Compound; Symmetry; Theory; Remark; Result
K₂Cu₂ThS₄; C2/m; hybrid DFT (HSE06); -; "cell volume 421.7 Å³; number of formula units Z 2; volume per atom 23.43 Å³"
CsRb2BiF6; R3; DFT-PBEsol; -; cell volume (hexagonal axes, Z = 3) 701.4 Å³
HfVF₆; Fm-3m; DFT (r2SCAN); -; "cell volume 535.4 Å³; number of atoms in the cell 32"
Hf₂PbAs₃; P-4m2; hybrid DFT (HSE06); -; "cell volume (Z = 1) 124.4 Å³; volume per atom 20.74 Å³"
PbSi₃CGe₃; R3m; r²SCAN+SOC; -; "cell volume (hexagonal axes) 493.9 Å³; number of atoms in the cell 24"
Hf₂Zr₃S₇Se₃; Cm; rVV10; -; "cell volume 716.2 Å³; number of atoms in the cell 30"
Pr₅Rh₄Sn₁₀; P4/mbm; DFT (r2SCAN); -; "cell volume (38 atoms) 931.4 Å³; volume per atom 24.51 Å³"
Al₂TeS; P4/mmm; DFT (r2SCAN); doubtful; "cell volume 85.82 Å³; number of formula units Z 1"